Q: What does hybrid DFT (HSE06) give for Ba2Sc2O5 [Ima2]?
A: The theoretical band gap is 4.19 eV.

Q: What does hybrid DFT (HSE06) give for Co2RhAl [P4/mmm]?
A: The theoretical band gap is 0.00 eV.